formula, symmetry, theory, calculated band gap [eV]
Sr2CoInO5, Cmc21, r2SCAN+U, 2.12